Simulation summary

Calculations on trigonal WCo2 (P-3m1, trigonal) with PW91 (remark: another spin order may be lower) yield a net magnetic moment of 2.26 μB per formula unit.
Calculations on rhombohedral Mn3TeO6 (R3, rhombohedral) with LAK yield a net magnetic moment of 5.05 μB per formula unit.
Calculations on spinel NiCr2O4 (Fd-3m, cubic) with BEEF-vdW yield a net magnetic moment of 4.00 μB per formula unit.
With DFT (PBEsol), we obtain for monoclinic Pt2VTeSe5 (Cm, monoclinic) (remark: another spin order may be lower) a net magnetic moment of 0.85 μB per formula unit.
Calculations on hexagonal Th5In3 (P63/mcm, hexagonal) with r2SCAN meta-GGA yield a net magnetic moment of 0.00 μB per formula unit.
With optB86b-vdW, we obtain for HgIn2Te2Cl4 (P2/m) a net magnetic moment of 0.00 μB per formula unit.
Calculations on CaYCo2O6 (Amm2) with r2SCAN meta-GGA (remark: the magnetic order is undecided) yield a net magnetic moment of 1.0 μB per formula unit.
With HISS, we obtain for Ni8Mg (I4/mmm) a net magnetic moment of 6.69 μB per formula unit.
With LDA (VWN)+U, we obtain for monoclinic CdNiCl4 (C2/m, monoclinic) (remark: other calculations of this phase find no net moment) a net magnetic moment of 2.00 μB per formula unit.
Calculations on trigonal CaEu3Sn8 (P-3m1, trigonal) with PBEsol+SOC (remark: another spin order may be lower) yield a net magnetic moment of 20.78 μB per formula unit.
With r2SCAN meta-GGA, we obtain for tetragonal Ba2RhH5 (P4/nmm, tetragonal) a net magnetic moment of 0.00 μB per formula unit.
Calculations on triclinic PdPt2RhSe4I2F2 (P1, triclinic) with rev-vdW-DF2 yield a net magnetic moment of 0.00 μB per formula unit.
Calculations on trigonal CoCu8 (P-3m1, trigonal) with r2SCAN meta-GGA (remark: the magnetic order is undecided) yield a net magnetic moment of 1.81 μB per formula unit.
Calculations on monoclinic Sn3Ta7O20 (C2/c, monoclinic) with r2SCAN meta-GGA (remark: the magnetic order is undecided) yield a net magnetic moment of 0.90 μB per formula unit.
Calculations on cubic Mn7Fe (Fm-3m, cubic) with r2SCAN meta-GGA yield a net magnetic moment of 10.95 μB per formula unit.
With r²SCAN+rVV10, we obtain for tetragonal BiOBr2 (I4/mmm, tetragonal) a net magnetic moment of 0.00 μB per formula unit.